DFT (r2SCAN) predicts that Zr2S3O (Pmc21) has a unit cell volume (Z = 2) of 192.5 Å³.
r2SCAN+U predicts that MnFeO3 (P-1) has a conventional cell volume (10 atoms) of 102.1 Å³ and a volume per atom of 10.21 Å³.
DFT (r2SCAN) gives AgPSe (Pnma) a volume of the unit cell of 272.6 Å³ and a number of formula units Z of 4.
MEAM (force field) predicts that Cu (Fm-3m) has a cell volume (4 atoms) of 47.17 Å³.
hybrid DFT (HSE06) gives Ga3B2Bi5 (I-4m2) a volume of the conventional unit cell of 541.7 Å³ and a number of atoms in the cell of 20.
PBE0 predicts that gamma-copper(I) bromide has a unit-cell volume of 187.7 Å³ and a number of atoms in the cell of 8.
r2SCAN+rVV10 gives LiCuTe (P4/nmm) a volume of the conventional unit cell of 121.6 Å³, a number of atoms in the cell of 6 and a volume per atom of 20.27 Å³.
r2SCAN+D3(BJ) gives YNaSTe (Cmmm) a unit cell volume (Z = 4) of 415.9 Å³.
r2SCAN+rVV10 predicts that Cs2SiS3 (C2/m) has a unit cell volume (Z = 4) of 778.3 Å³.
r2SCAN+rVV10 predicts that In2AlP3 (I-4m2) has a unit-cell volume of 283.8 Å³ and a number of atoms in the cell of 12.
DFT-LDA predicts that Zn2Mo3O8 (P63mc) has a unit cell volume (Z = 2) of 275.1 Å³ and a volume per atom of 10.58 Å³.
DFT (PBEsol) predicts that Mg2HgO3 (C2/m) has a volume of the conventional unit cell (Z = 4) of 269.3 Å³ and a volume per atom of 11.22 Å³.
DFT (PBEsol) predicts that HfVO4 (I41md) has a volume of the conventional unit cell of 263.9 Å³ and a number of atoms in the cell of 24.
DFT (PBEsol) gives RbBrF2 (R-3m) a unit cell volume (hexagonal axes, Z = 3) of 323.8 Å³.
DFT (r2SCAN) gives Ti5MoSi4 (P4/m) a conventional cell volume of 149.2 Å³ and a number of formula units Z of 1.
DFT (PBEsol) predicts that TiTa2Nb2N5 (R-3m) has a conventional cell volume (hexagonal axes) of 308.3 Å³ and a number of formula units Z of 3.
DFT (r2SCAN) predicts that La5IrSe4 (I4/mmm) has a unit cell volume (20 atoms) of 566.2 Å³ and a volume per atom of 28.31 Å³.
DFT-LDA predicts that Y2CF (R-3m) has a unit cell volume (hexagonal axes) of 181.6 Å³ and a number of atoms in the cell of 12.
DFT (PBEsol) gives CdHg3STe3 (Pmm2) a conventional cell volume of 255.5 Å³, a number of formula units Z of 1 and a volume per atom of 31.93 Å³.
vdW-DF-cx predicts that Sc2Co2Al (Immm) has a cell volume V of 154.3 Å³ and a number of formula units Z of 2.
DFT (r2SCAN) gives cubic scandium fluoride a conventional cell volume (4 atoms) of 65.48 Å³.
MACE-MPA-0 (machine-learned potential) gives Na4ZnCdS4 (I222) a unit-cell volume (20 atoms) of 467.4 Å³ and a volume per atom of 23.37 Å³.
DFT (r2SCAN) predicts that Bi2AsSe2 (C2/m) has a cell volume V of 575.0 Å³, a number of atoms in the cell of 20 and a volume per atom of 28.75 Å³.
DFT (r2SCAN) gives CaAg8In4 (I4/mmm) a cell volume V of 532.5 Å³ and a number of formula units Z of 2.